Simulation summary

With r2SCAN+U, we obtain for Sr₄Fe₃MoO₁₂ [Im3̄m, cubic] a dNN(Mo–O) of 1.89 Å, a dNN(Fe–O) of 1.96 Å and a dNN(Sr–O) of 2.77 Å.

Calculations on Na₃AsS₄ [I4̄3m, cubic] with DFT-r2SCAN yield a dNN(As–S) of 2.18 Å and a dNN(Na–S) of 2.88 Å.

With DFT-r2SCAN, we obtain for NaLiGd₂F₈ [Cmcm, orthorhombic] a dNN(Li–F) of 1.92 Å, a dNN(Gd–F) of 2.23 Å and a dNN(Na–F) of 2.24 Å.

With DFT-r2SCAN, we obtain for Y₂CoAuAl₄ [Amm2, orthorhombic] a dNN(Co–Al) of 2.44 Å, a dNN(Au–Al) of 2.59 Å, a dNN(Y–Co) of 2.82 Å and a dNN(Y–Au) of 2.91 Å.

With DFT-r2SCAN, we obtain for LaPd3P2 [C2/m] a dNN(Pd–P) of 2.31 Å and a dNN(La–P) of 3.08 Å.

With r2SCAN+rVV10, we obtain for C₇H₁₆B₉N [Cc, monoclinic] a dNN(H–N) of 1.02 Å, a dNN(C–H) of 1.08 Å, a dNN(H–B) of 1.18 Å, a dNN(C–N) of 1.35 Å and a shortest C–C bond length of 1.37 Å.

Calculations on Y₂NiGa [P2₁/m, monoclinic] with DFT-r2SCAN yield a dNN(Ni–Ga) of 2.63 Å and a dNN(Y–Ni) of 2.78 Å.

Calculations on Sr₆N₂Te₃ [I4/mmm, tetragonal] with r2SCAN+rVV10 yield a dNN(Sr–N) of 2.34 Å and a dNN(Sr–Te) of 3.38 Å.

With DFT-r2SCAN, we obtain for Cu₂HgSiSe₂S₂ [C2, monoclinic] a dNN(Si–S) of 2.16 Å, a dNN(Cu–S) of 2.28 Å, a dNN(Si–Se) of 2.30 Å and a dNN(Hg–S) of 2.61 Å.

Calculations on Ni5Pt7 [Cmmm] with DFT-r2SCAN yield a dNN(Ni–Pt) of 2.51 Å and a shortest Ni–Ni bond length of 2.64 Å.

Calculations on Mo2FeNi6 [C2/m] with DFT-r2SCAN yield a shortest Ni–Ni bond length of 2.50 Å, a dNN(Mo–Ni) of 2.51 Å and a dNN(Mo–Fe) of 2.53 Å.

Calculations on cubic perovskite PbVO₃ with r2SCAN+U yield a dNN(V–O) of 1.94 Å and a dNN(Pb–O) of 2.74 Å.

Calculations on Ra₂La(CO₃)₃F [P2₁/m, monoclinic] with DFT-r2SCAN yield a dNN(C–O) of 1.28 Å, a dNN(La–F) of 2.44 Å, a dNN(Ra–O) of 2.75 Å and a dNN(Ra–F) of 2.80 Å.

With r2SCAN+rVV10, we obtain for K5AgO2Te [P4/mmm] a dNN(Ag–O) of 2.00 Å, a dNN(K–O) of 2.64 Å and a dNN(K–Te) of 3.58 Å.

Calculations on Bi₅Sb₂O₁₂ [C2/m, monoclinic] with DFT-r2SCAN yield a dNN(Sb–O) of 2.01 Å and a dNN(Bi–O) of 2.23 Å.

Calculations on Li₂FeV(PO₄)₂ [P2₁/m, monoclinic] with r2SCAN+U yield a dNN(P–O) of 1.52 Å, a dNN(Fe–O) of 2.07 Å, a dNN(Li–O) of 2.08 Å and a dNN(V–O) of 2.12 Å.

With DFT-r2SCAN, we obtain for Mg₃PN [Pm3̄m, cubic] a dNN(Mg–N) of 2.08 Å and a dNN(Mg–P) of 2.94 Å.

With DFT-r2SCAN, we obtain for LaRuC₂ [Cmcm, orthorhombic] a shortest C–C bond length of 1.36 Å, a dNN(Ru–C) of 2.15 Å and a dNN(La–C) of 2.66 Å.

With DFT-r2SCAN, we obtain for Rb2K3F5 [C2/m] a dNN(K–F) of 2.47 Å and a dNN(Rb–F) of 2.83 Å.

With DFT-r2SCAN, we obtain for Cu₈Sb [I4/mmm, tetragonal] a shortest Cu–Cu bond length of 2.47 Å and a dNN(Cu–Sb) of 2.67 Å.

With DFT-r2SCAN, we obtain for Y₈RhAg₂ [C2/m, monoclinic] a dNN(Y–Ag) of 2.87 Å and a dNN(Y–Rh) of 2.89 Å.

Calculations on SrCuCrTe₃ [Cmcm, orthorhombic] with r2SCAN+rVV10 yield a dNN(Cu–Te) of 2.58 Å, a dNN(Cr–Te) of 2.82 Å and a dNN(Sr–Te) of 3.35 Å.

With DFT-r2SCAN, we obtain for CaAg₄In₆ [I4̄2m, tetragonal] a dNN(Ag–In) of 2.68 Å and a dNN(Ca–Ag) of 3.39 Å.

With DFT-r2SCAN, we obtain for Zr₃Ti₃GaSb₂ [P6̄2m, hexagonal] a dNN(Ti–Ga) of 2.59 Å, a dNN(Ti–Sb) of 2.86 Å and a dNN(Zr–Ga) of 2.89 Å.

Calculations on Tl3Pb2UTe6 [C2/m] with r2SCAN+rVV10 yield a dNN(U–Te) of 3.00 Å, a dNN(Pb–Te) of 3.23 Å and a dNN(Tl–Te) of 3.36 Å.

Calculations on Nb₁₂MoAl₃ [Pmmm, orthorhombic] with DFT-r2SCAN yield a shortest Nb–Nb bond length of 2.52 Å, a dNN(Nb–Mo) of 2.88 Å and a dNN(Nb–Al) of 2.89 Å.

With r2SCAN+rVV10, we obtain for BaAu₂Bi₂ [P4/nmm, tetragonal] a dNN(Au–Bi) of 2.77 Å and a dNN(Ba–Au) of 3.65 Å.

With DFT-r2SCAN, we obtain for VNi₇ [P6̄m2, hexagonal] a shortest Ni–Ni bond length of 2.46 Å and a dNN(V–Ni) of 2.47 Å.

Calculations on Rb3Sc3USe8 [R-3m] with r2SCAN+rVV10 yield a dNN(Sc–Se) of 2.73 Å, a dNN(U–Se) of 2.84 Å and a dNN(Rb–Se) of 3.40 Å.

With r2SCAN+rVV10, we obtain for C₂H₇NO₂S [P2₁/c, monoclinic] a dNN(H–N) of 1.02 Å, a dNN(C–H) of 1.09 Å and a dNN(O–S) of 1.44 Å.

With r2SCAN+rVV10, we obtain for La6P5Se [C2/m] a dNN(La–P) of 2.96 Å and a dNN(La–Se) of 3.09 Å.

With r2SCAN+U, we obtain for SmCo(SeO₃)₂Cl [P1̄, triclinic] a dNN(Se–O) of 1.68 Å, a dNN(Co–O) of 2.03 Å, a dNN(Sm–O) of 2.34 Å and a dNN(Co–Cl) of 2.47 Å.